Crystal	Symmetry	Theory	Result
In₂PAs	P3m1	DFT (PBEsol)	unit cell volume (4 atoms) 106.4 Å³
CaAu₄In	Cmcm	r2SCAN meta-GGA	unit-cell volume 501.6 Å³; number of atoms in the cell 24; volume per atom 20.90 Å³